| Compound | Symmetry | Theory | Conventional cell volume (Z = 4) [Å³] |
|---|---|---|---|
| Rb2TaNiSe4 | C2/c | r²SCAN+rVV10 | 961.0 |